Simulation summary

Rb3Co2Br8 (R-3m)
functional: r²SCAN+U+rVV10
mean Rb Bader volume: 29.3 Å3
mean Co Bader volume: 13.4 Å3
mean Br Bader volume: 40.1 Å3

AlPt3Pd6 (P21/m)
functional: r²SCAN
mean Pd Bader volume: 15.4 Å3
mean Pt Bader volume: 16.7 Å3
mean Al Bader volume: 5.7 Å3

Ti6Co5Cu (Immm)
functional: r²SCAN
mean Ti Bader volume: 10.1 Å3
mean Co Bader volume: 17.1 Å3
mean Cu Bader volume: 16.3 Å3

Ga3Ru2Y (Cmcm)
functional: r²SCAN
mean Y Bader volume: 16.3 Å3
mean Ru Bader volume: 19.9 Å3
mean Ga Bader volume: 15.8 Å3